Calculated properties

Task: estimate the r2SCAN meta-GGA result for Pt3Al [Fm-3m].
Answer: total spin moment per formula unit 0.00 μB

Q: What does r2SCAN meta-GGA give for Ca₂AgAuTi₄O₁₂ [#137]?
A: The total spin moment is 0.00 μB/formula unit.

Task: estimate the r2SCAN meta-GGA result for CsCl-type LiAg.
Answer: magnetic moment 0.00 μB per formula unit

Q: What does DFT (PBE) give for Sc₃H₂CO [#160]?
A: The total spin moment is 0.00 μB per formula unit.